Q: What does r²SCAN give for NbSi (niobium silicide) (Pnma, No. 62)?
A: The volume of the conventional unit cell is 123.0 Å³ and the number of atoms in the cell is 8.